First-principles data

r2SCAN run on Ru4Pt3 intermetallic (R-3m, No. 166) finished: magnetization M = 0.0 Bohr magnetons per atom
r²SCAN+rVV10 run on CrZnPO5 (P-1, No. 2), neutral point defect Li_{i}, 32-atom host supercell (remark: doubtful: the moment doesn't fit the electron count, so bands are partly filled on this k-mesh) finished: total spin moment per cell = 0.787 μ_B, maximum local spin moment = 2.957 μ_B
r²SCAN+DMFT at 600 K with a fixed double counting run on TiMnRuAl intermetallic (F-43m, No. 216), double counting: fixed, bands: r2scan, kelvin: 600 finished: magnetic-ion PDOS normalized to the total DOS at the poorer DMFT gap edge (0 when the gap is absent or determined by a wide band) = 0.00 %
r2SCAN run on potassium hexafluorotechnetate(IV) (P-3m1, No. 164) finished: ΔHf = -2.9 eV per atom
r²SCAN with HSE06 band edges run on α-magnesium pyrovanadate, point defect H_{i}, at the defect's most favorable μ limit finished: defect formation energy at mid-gap = 0.18 eV
BEEF-vdW, on RPBE's structures run on ZnRu2O6 (P321), (10-10) surface finished: E_ads(H) from BEEF-vdW = -0.98 eV, E_ads(S) from BEEF-vdW = -0.01 eV, hydrogen adsorption energy minus sulfur adsorption energy with the BEEF-vdW functional = -0.97 eV
r²SCAN+rVV10 run on rubidium sodium uranium telluride (Rb3NaU3Te8) (R-3m, No. 166) finished: first-neighbor distance r(U–Te) = 3.04 Å, first-neighbor distance r(Na–Te) = 3.25 Å, first-neighbor distance r(Rb–Te) = 3.59 Å
r2SCAN run on Cu2La2O2TeS (P4mm, No. 99) (remark: signs depend on the cell's orientation) finished: SHG tensor component d33 = -4.22 pm/V, SHG tensor component d31 = 2.13 pm/V
r²SCAN+rVV10 run on CsTlIBr (R3m) finished: effective mass of electrons in the (001) plane = 0.35 m0, electron effective mass me* along the c direction = 0.54 m0
r2SCAN run on tantalum germanide (Ta2Ge) (Pnma, No. 62) finished: mean Bader effective charge QB of Ta = 0.69 e, mean Bader effective charge QB of Ge = -1.37 e
r2SCAN run on double perovskite RuTbSr2O6 finished: stiffness coefficient c46 = 5.5 GPa
MGGAC run on ordered Ga1.5Al0.5NSb (Cmm2, No. 35), using the Ga3AlN2As2 cell parameters finished: average DOS within approximately ±0.2 eV of the Fermi level = 0.266 states/eV per atom
r2SCAN run on Sr2NaIO6 (P2_1/c, No. 14) finished: principal EFG component Vzz at the Na site = 0.148 ×10²¹ V/m², Na quadrupolar asymmetry parameter ηQ = 0.91, abs(CQ) for Na = 0.371 MHz, highest ν_NQR(Na) = 0.210 MHz, principal EFG component Vzz at the Sr site = -4.26 ×10²¹ V/m², Sr quadrupolar asymmetry parameter ηQ = 0.51
r2SCAN run on gadolinium bismuth gold oxide (GdBi2AuO6) (P2/m, No. 10), at a temperature of 300 K finished: κph = 5.3 W/(m·K), κL (isotopically pure) = 5.3 W/(m·K), lattice thermal conductivity of a polycrystal with 100 nm grains = 3.6 W/(m·K), phonon thermal diffusivity = 2.3 mm²/s, volumetric heat capacity at constant volume = 2.29 MJ/(m³ K), anharmonic phonon linewidth as a percentage of phonon frequency (weighted by heat capacity) = 3.3
r²SCAN shifted to the HSE06 gap run on Hg5O4Br2 (Ibam, No. 72) finished: long-wavelength refractive index = 2.35, ε_inf = 5.50, n(589 nm) = 2.59, static electronic birefringence = 0.069, birefringence value (Δn) at λ = 589 nm = 0.060, lowest photon energy with direct absorption coefficient α_dir ≥ 1 μm⁻¹ = 2.05 eV
r2SCAN run on potassium barium hexanitrocuprate(II) (Fmmm, No. 69) finished: ΔHf = -0.8 eV per atom